First-principles data

Crystal	Symmetry	Theory	Result
La2AsTe	R-3m	r²SCAN+rVV10	interband part of Im ε(ω) at a photon energy of 3 eV 5.7; interband part of Im ε(ω) at a photon energy of 5 eV 8.6
V2Ru3Rh3	Pmmm	r²SCAN	interband part of Im ε(ω) at a photon energy of 3 eV 25; interband part of Im ε(ω) at a photon energy of 5 eV 7.0
ScZn3	Fm-3m	r²SCAN	interband part of Im ε(ω) at a photon energy of 0.5 eV 4.2; interband part of Im ε(ω) at a photon energy of 0.75 eV 6.9; interband part of Im ε(ω) at a photon energy of 1 eV 8.5; interband part of Im ε(ω) at a photon energy of 1.25 eV 11; interband part of Im ε(ω) at a photon energy of 1.5 eV 17; interband part of Im ε(ω) at a photon energy of 2 eV 22
Nb3V8W	P3m1	r²SCAN	interband part of Im ε(ω) at a photon energy of 0.5 eV 63; interband part of Im ε(ω) at a photon energy of 0.75 eV 50; interband part of Im ε(ω) at a photon energy of 1 eV 52; interband part of Im ε(ω) at a photon energy of 1.25 eV 46; interband part of Im ε(ω) at a photon energy of 1.5 eV 45; interband part of Im ε(ω) at a photon energy of 2 eV 39